Simulation summary

Sc6As3TeSe2 [C2/m] by DFT (PBEsol) → conventional cell volume 493.7 Å³, number of atoms in the cell 24
BaCu₃Si [R3m] by HSE12s → cell volume V (hexagonal axes, 15 atoms) 302.1 Å³
PbS₂ (lead disulfide) [Fd3̄m] by DFT (PBEsol) → volume of the unit cell (Z = 16) 1232 Å³
Ni2Pt9CuZn3Al [Pmmm] by r2SCAN meta-GGA → conventional cell volume (Z = 1) 223.7 Å³
Ag₄Cu₃Al [I4/mmm] by PET-OMAD-S (machine-learned potential) → conventional cell volume (Z = 2) 230.7 Å³, volume per atom 14.42 Å³
Ti2WMoCo8 [P3m1] by DFT (PBEsol) → cell volume V 140.6 Å³, number of formula units Z 1
CsLaAu₄O₈ [I4̄] by DFT (PBEsol) → unit cell volume (Z = 2) 415.1 Å³
NaCl-type lanthanum monotelluride by PET-MAD-S 1.6 (machine-learned potential) → volume of the conventional unit cell 268.4 Å³, number of atoms in the cell 8
Cd₂SSe [R3m] by DFT (PBE) → cell volume V (hexagonal axes) 1340 Å³, number of formula units Z 12
GdPt₃Si [P4mm] by DFT (PBE) → unit cell volume 91.05 Å³, number of atoms in the cell 5
ScBC [P6₃/mmc] by r2SCAN meta-GGA → cell volume V 53.82 Å³, number of formula units Z 2
Sc2W5B7 [Cmcm] by r2SCAN meta-GGA → unit-cell volume 600.3 Å³, number of atoms in the cell 56
Si (elemental silicon) [C2/m] by DFT-LDA → cell volume V 325.1 Å³, number of atoms in the cell 16, volume per atom 20.32 Å³
Ge₄SnSi₂C [Pm] by GFN1-xTB (tight binding) → unit cell volume (8 atoms) 161.7 Å³
CsKHfO₃ [Cc] by r2SCAN meta-GGA → cell volume 472.8 Å³, number of formula units Z 4
TiNbSbO₆ [Pna2₁] by r2SCAN meta-GGA → volume of the conventional unit cell 464.4 Å³, number of formula units Z 4